First-principles data

Sc4SeS4 in C2/m, no. 12 / r2SCAN meta-GGA (remark: metallic, and in good metals electrons carry most of the heat) / bulk-to-shear modulus ratio 1.50 / longitudinal elastic wave velocity (vl) 6.27 km/s / transverse speed of sound 3.73 km/s / mean sound speed 4.13 km/s / Debye temperature θD 450 K / minimum lattice thermal conductivity κ_min 1.0 W m-1 K-1